Simulation summary

Crystal & Space group & System & Method & Remark & Result \\
\hline
Cd2Zn2TeSe3 & C2 & neutral Te vacancy, Te-rich & r2SCAN+rVV10 & - & unrelaxed defect formation energy 3.99 eV; ΔM$_{tot}$ 0.0 μ_B \\
trigonal BaGe$_4$O$_9$ (barium tetragermanate) & P321 & - & r2SCAN & - & formation energy per atom -2.10 eV atom⁻¹ \\
orthorhombic PN$_2$H (phosphorus nitride imide) & P2$_1$2$_1$2$_1$ & (010)-oriented surface, outermost layer N, subsurface H, from the bulk band edges & HSE06 & - & surface electron affinity 1.84 eV \\
double perovskite NaLa$_2$TaO$_6$ & - & strained +0.75% in shear between [010] and [100] & DD-RSH-CAM & - & calculated bandgap energy 7.11 eV \\
monoclinic RuAsSe & P2$_1$ & - & GLLB-SC & doubtful & electron band mass 0.73 mₑ \\
monoclinic La$_6$C$_2$NS$_3$ & C2/m & - & r2SCAN & - & average volume per atom 23.0 Å3/atom \\
tetragonal Na$_2$SrIrO$_4$ & I-4m2 & - & r2SCAN & - & nearest-neighbour Ir–O distance 1.90 Å; nearest-neighbour Na–O distance 2.25 Å; nearest-neighbour Sr–O distance 2.65 Å \\
trigonal CsCdTlCl$_6$ & P312 & - & r2SCAN+rVV10 & - & formation energy per atom -1.44 eV atom⁻¹ \\
tetragonal Ti$_3$B$_2$ & P4/mbm & - & r2SCAN & - & logarithmic volume derivative of the magnetic moment 1.76; bulk modulus (K) 177 GPa \\
(100)-oriented tetragonal In$_2$AlNAs$_2$ surface & I-4m2 & 4.0-Å-thick slab & HSEsol & - & calculated bandgap energy 1.19 eV \\
1T-tantalum(IV) selenide & - & +2% strain applied along the [1-100] axis & r2SCAN+D3(BJ) & without LO-TO splitting & highest Γ-point phonon frequency 265 cm^-1 \\
hexagonal Gd$_3$Mg$_3$InGa$_2$ & P-62m & - & r2SCAN & - & net magnetic moment μ 0.00 μB/atom \\
Y4AsSb3 & Cmmm & - & HSE06 & - & calculated bandgap energy 0.00 eV \\
ScRh$_3$(100) on a t-ZrO$_2$(001) substrate & - & - & r2SCAN+rVV10 with HSE06 band edges & this method failed a lab check: a barrier's change between two metals on one substrate & barrier height Φ$_{Bn}$ 0.819 eV; barrier height Φ$_{Bp}$ 4.87 eV \\
rhombohedral ordered Bi$_2$Te$_{1.5}$S$_{1.5}$ & R3m & - & HSE06 + spin-orbit coupling & - & intrinsic electrical conductivity in the a direction divided by the relaxation time at 900 K 3.1 ×10¹⁸ per Ω m s \\
orthorhombic K$_2$PtSe$_2$ & Immm & calculated at 300 K & r2SCAN+rVV10 & - & phononic part of the thermal conductivity for heat flow along the crystallographic a axis 6.2 W m-1 K-1; b-axis lattice thermal conductivity 1.7 W m-1 K-1; κ$_L$,c 1.7 W m-1 K-1 \\